DFT results

At the PBEsol level, a Hf5Si3N(10-11) slab (space group P6_3/mcm, No. 193) shows a surface energy per unit area of 2.3 J m-2.
According to HSE06, the V(Hf)–V(O) center in ordered Hf0.5Zr0.5O2 (space group Pc, No. 7) (ordered alloy) (remark: v_Hf–v_O(-6) may not be converged) has a magnetic moment (q = -6) of 0 μB.
According to PBEsol, AlAsO4 (aluminium arsenate) (space group I4_1/amd, No. 141) has a lowest Γ-point phonon frequency excluding acoustic modes (imaginary reported as negative) of -139.3 cm-1, an average high-frequency dielectric constant of 3.852, a n_avg (long-wavelength limit, mean over directions) of 1.963 and a signed birefringence (n_ε − n_ω) of 0.219. As measured, AlAsO4 (trigonal, P3121) has a refractive index of 1.596 (at 589.6 nm).
According to r2SCAN, Zr4RuCu (space group Cmmm) has an atomic volume of 19 A^3/atom.